Simulation summary

With PET-OMAD-S (machine-learned potential), we obtain for orthorhombic TiWAl4 (Amm2, No. 38) a conventional cell volume of 183.6 Å³, a number of atoms in the cell of 12 and a volume per atom of 15.30 Å³.
Calculations on rhombohedral germanium monoselenide with r2SCAN+rVV10 yield a cell volume V (hexagonal axes) of 137.6 Å³ and a number of atoms in the cell of 6.